[DFT (r2SCAN)] YAu5 in Cm, no. 8: nearest neighbours (Au–Au) = 2.73 Å, nearest neighbours (Y–Au) = 3.04 Å
[r2SCAN+rVV10] MgZnHfS4 in P4122, no. 91: formation energy = -1.5 eV per atom
[PBE0] beryl (Be3Al2Si6O18): formation energy = -3.0 eV per atom [expt.: formation enthalpy = -9007 kJ/mol, or -3.2188 eV/atom (beryl, 298 K)]
[r2SCANh] sodium ferrite in Pna21, no. 33: calculated band gap = 4.1 eV
[PBEsol+SOC] CrVHfN3 in P3m1: density of states within about 0.2 eV of the Fermi level = 0.468 states/eV per atom, largest spin moment on one atom = 2.240 μB, largest orbital moment on one atom, in size = 0.023 μB
[DFT (r2SCAN)] NiAs-type nickel antimonide(10-10) surface, treated as non-magnetic: surface energy = 0.9 J/m²
[DFT (r2SCAN)] MgIn2F8 in C2/m, no. 12: rms displacement along one axis at 298 K (Mg) = 0.083 Å, rms displacement along one axis at 298 K (In) = 0.080 Å, rms displacement along one axis at 298 K (F) = 0.111 Å
[PET-MAD-S 1.6+D3(BJ) (machine-learned potential)] LiCaCl3 in Cmc21, +3.38% shear strain between [001] and [010]: energy relative to the unstrained cell = 1.142 meV/atom, shear stress = 0.500 GPa
[Eliashberg theory (on r2SCAN's linear response, with PBEsol's spin-orbit correction)] Zr3Ta2C5 in R-3m, no. 166: Sommerfeld coefficient γ in r2SCAN, with any correction for spin-orbit coupling = 9.45 mJ/(mol K²), superconducting temperature by anisotropic Eliashberg theory in r2SCAN, with any correction for spin-orbit coupling = 3.9 K, electron-phonon coupling λ = 0.57, superconducting temperature by isotropic Eliashberg theory = 3.8 K, spread of the superconducting gap over the Fermi surface in r2SCAN, with any correction for spin-orbit coupling = 27 %, London penetration depth without defects in r2SCAN, with any correction for spin-orbit coupling = 48 nm
[r2SCAN shifted to the HSE06 gap] CsAg7S4 in P4/n, no. 85: calculated onset above band gap = 0.08 eV, onset of direct absorption at 10 per μm = 2.54 eV, direct absorption at 589 nm = 4.6 per μm, efficiency of an ideal solar cell 0.5 μm thick by direct absorption = 28.4 %
[DFT (r2SCAN)] Pd5Cu12As6 in P31m, no. 157: bulk modulus = 128 GPa
[DFT (PBEsol)] Mg2Zr7C3N6 in P-31m, no. 162: bulk modulus = 223 GPa
[r2SCAN + spin-orbit coupling] YFe5Ga7 in Imm2: spin magnetisation = 0.72 T
[hybrid DFT (HSE06)] Ga2Al2AsP2Sb in Cmm2: formation energy = -0.5 eV per atom
[hybrid DFT (HSE06)] TaNb3Co2Ni2 in Cm, no. 8, superlattice, 2/2 stacking: formation energy = 0.1 eV per atom
[DFT (r2SCAN)] Co5GaS8 in F-43m, no. 216: volume = 15 Å³ per atom
[r2SCAN+rVV10] amorphous Ta43Y35Hf22 oxide (remark: a learned potential made the glass): density = 7.513 g/cm³, Young's modulus = 115.813 GPa, mean coordination of the cations = 6.315, mean bond length = 2.134 Å, formation energy = -3.477 eV/atom
[r2SCAN+rVV10] Pb(XeF2)3(AsF6)2 in C2/m, no. 12: volume = 16 Å³ per atom
[r2SCAN+U] UTaO5 in P2221, no. 17: net magnetic moment = 0.0 μB per atom
[r2SCAN+rVV10] Sb(0001) on Si3N4(10−10) (α-silicon nitride structure): spacing = 2.47 Å
[r2SCAN+U shifted to the HSE06 gap] Tl2FeF5 in P4/mmm, no. 123: refractive index at long wavelengths = 1.71, electronic permittivity = 2.94, refractive index at 589 nm = 1.75, birefringence at long wavelengths = 0.009, birefringence at 589 nm = 0.009, Abbe number = 30
[DFT (r2SCAN)] Cu2Ga2TeSe3(110) surface in C2, no. 5, Cu-terminated, with Se beneath and, on the other side, Se-terminated, with Ga and Se beneath: mean surface energy = 0.46 J/m², mean tensile surface stress averaged over directions = -0.2 N/m
[DFT (r2SCAN)] Zn4Se3S(110) surface in P-43m, no. 215: surface energy = 0.5 J/m²
[DFT (r2SCAN)] ZrCoB4 in Cmmm (remark: the magnetic order is undecided): largest atomic moment = 0.31 μB, magnetisation = 0.08 T, size of the spin polarisation at Fermi level = 11 %, lead of parallel spins over the best other order = -2 meV per magnetic atom
[DFT (r2SCAN)] Ta5GaSn2 in I4/mcm, no. 140: field gradient Vzz (Ga) = 4.53 ×10²¹ V/m², field gradient's asymmetry (Ga) = 0.00, quadrupole coupling size (Ga) = 18.8 MHz, highest NQR line (Ga) = 9.38 MHz, field gradient Vzz (Sn) = 12.3 ×10²¹ V/m², field gradient's asymmetry (Sn) = 0.10
[r2SCAN + spin-orbit coupling] Bi(HSeO3)(SeO3) in Cmc21, no. 36, p-type carriers: Seebeck coefficient at 900 K (doping 1e+18 per cm³) = 783 μV/K, Seebeck coefficient at 900 K (doping 1e+19 per cm³) = 585 μV/K, Seebeck coefficient at 900 K (doping 1e+20 per cm³) = 387 μV/K, Seebeck coefficient at 900 K (doping 1e+21 per cm³) = 194 μV/K
[DFT (r2SCAN)] ZrCoCu2 in I4/mmm: volume = 13 Å³ per atom
[DFT (r2SCAN)] ZrPd5 in C2/m: interband ε2 (3 eV) = 20, interband ε2 (5 eV) = 7.5
[r2SCAN+rVV10] RbCO2N4 in C2/c, no. 15: shear modulus = 9 GPa, Young's modulus = 25 GPa
[r2SCAN+rVV10] Mg4(NO3)(OH)5F2 in P1, no. 1: shear modulus = 15 GPa, Young's modulus = 39 GPa
[DFT (r2SCAN)] VFe2Ni in P4/mmm, no. 123: formation energy = -0.1 eV per atom
[DFT (r2SCAN)] LaCu6 in P21/c: elastic constant (C44) = 39.4 GPa, elastic constant (C66) = 30.5 GPa, elastic constant (C46) = -3.0 GPa